Calculated properties

- SiP2O6F2 (P-3), +1.5% biaxial strain in the (0001) plane: r2SCAN+D3(BJ) hole mass (harmonic mean over directions) 2.519 m_e, energy relative to the unstrained cell 1.792 meV/atom, mean in-plane stress, positive in tension 2.062 GPa
- Cd1 Pb3 S4 (Pmmm): r²SCAN hole mass (harmonic mean over directions) 0.119 m_e
- C14H8Se2 (Pbca), external pressure of 1 GPa: DFT-LDA hole mass (harmonic mean over directions) 1.431 m_e
- C1 F2 Ge1 La2 N4 (C2/m): r²SCAN hole mass (harmonic mean over directions) 0.837 m_e, highest zone-centre vibration of the computed cell 2015 cm⁻¹
- La1 Na2 Se4 Y1 (P2/m): BLYP hole mass (harmonic mean over directions) 0.562 m_e
- AsH4Br (P4/nmm), on the lattice of PH4Br: GLLB-SC hole mass (harmonic mean over directions) 1.204 m_e
- LiSbS2 (Pnma): BEEF-vdW (remark: doubtful) hole mass (harmonic mean over directions) 1.234 m_e
- As1 Be2 Ge2 P3 (C2): DFT-LDA hole mass (harmonic mean over directions) 0.240 m_e
- Li2 O6 Se1 Si1 (R3): mBEEF hole mass (harmonic mean over directions) 3.094 m_e
- C6H6N2O4S (Cc), strained +1.5% in shear between [001] and [010]: GLLB-SC (remark: doubtful) hole mass (harmonic mean over directions) 3.271 m_e
- RbLiMoO4 (rubidium lithium molybdate) (I-4): r2SCAN+D3(BJ)-ATM (remark: doubtful) hole mass (harmonic mean over directions) 4.989 m_e
- Be2 Br5 Cl1 Cs2 (Cm): optPBE-vdW hole mass (harmonic mean over directions) 3.642 m_e, energy of mixing from CsBeCl3 and CsBeBr3 in the C2/m structure -0.362 meV/atom
- C26H8F4N4S2 (P2_1/c), external pressure of 1 GPa: DFT-LDA (remark: doubtful: the gap is so narrow that the bands may be inverted) hole mass (harmonic mean over directions) 3.792 m_e
- ScGa2AlN4 (Pm): DFT-LDA (remark: doubtful) hole mass (harmonic mean over directions) 0.634 m_e
- Ba2SrCl6 (Immm): r²SCAN (remark: doubtful) hole mass (harmonic mean over directions) 1.256 m_e
- SrHfO3 (Cmcm): GGA-PBEsol (remark: doubtful) hole mass (harmonic mean over directions) 1.784 m_e
- C6H2I4 (P21/c): rVV10 hole mass (harmonic mean over directions) 1.166 m_e, shear modulus (Hill average) 5.15 GPa, Young's modulus (Hill average) 13.78 GPa, Poisson's ratio (Hill average) 0.338
- B2 Cs4 Li1 Na1 P4 (Cm): v2-sregTM hole mass (harmonic mean over directions) 1.328 m_e, median energy of the optical transitions 4.192 eV
- RbSrRhF6 (F-43m): r²SCAN (remark: doubtful) hole mass (harmonic mean over directions) 5.460 m_e
- Al4BP5 (I-4m2): GGA-PBEsol hole mass (harmonic mean over directions) 0.350 m_e, shear modulus (Hill average) 51.94 GPa, Young's modulus (Hill average) 132.0 GPa, elastic constant C11 170.0 GPa, elastic constant C12 38.75 GPa
- Au4 Br1 Cl1 Rb6 (I4/mmm): r2SCAN+SOC hole mass (harmonic mean over directions) 0.326 m_e
- Nb1 O4 Rb3 (I-42m), +4.5% (100) biaxial strain: GGA-PBEsol (remark: doubtful) hole mass (harmonic mean over directions) 3.632 m_e
- Bi1 Li3 Mg2 O6 (C2/m): GGA-PBEsol (remark: doubtful) hole mass (harmonic mean over directions) 1.599 m_e
- Ba1 Ca1 Mg1 Te3 (Cmcm): GLLB-SC hole mass (harmonic mean over directions) 0.542 m_e